r²SCAN predicts that Pr2Sc3Si4 (Pnma) has an E_form of -0.85 eV/atom.
MACE-MPA-0 (machine-learned potential) gives PSeO (I4/mmm) an E_form of -0.11 eV/atom.
r²SCAN predicts that NiRhPtZn (F-43m) has an E_form of -0.28 eV/atom.
r²SCAN predicts that Ba4P2O (Cmce) has an E_form of -1.69 eV/atom.
BLYP predicts that wurtzite BeO (P63mc) has an E_form of -2.96 eV/atom. Experiment gives it a formation enthalpy of -3.166 eV/atom (hexagonal, 293 K).
r²SCAN predicts that La2Zn2In (No. 65) has an E_form of -0.48 eV/atom.
r²SCAN predicts that Rb2NiIO6 (No. 12) has an E_form of -1.05 eV/atom.
r²SCAN predicts that CsLuNb6Cl18 (P-31c) has an E_form of -1.80 eV/atom.
r2SCAN+U+rVV10 predicts that Rb2NaMnI6 (No. 166) has an E_form of -1.15 eV/atom.
HSE06+D3 predicts that In2Te5 (No. 9) has an E_form of -0.26 eV/atom. Experimentally, In2Te5 (phase not stated) has a formation enthalpy of -175.3 kJ/mol (298.15 K).
r²SCAN predicts that EuOsO4 (No. 2) has an E_form of -2.06 eV/atom.
r2SCAN+U gives RbMn4(PO4)3 (Pnnm) an E_form of -2.46 eV/atom.
r²SCAN predicts that YAu3Zn2 (No. 194) has an E_form of -0.57 eV/atom.
SOGGA predicts that Au5Ni (No. 123) has an E_form of 0.02 eV/atom.
r²SCAN predicts that Li2CmMo4PoO16 (P-4) has an E_form of -2.20 eV/atom.
r²SCAN predicts that Eu2MgH6 (No. 164) has an E_form of -0.55 eV/atom.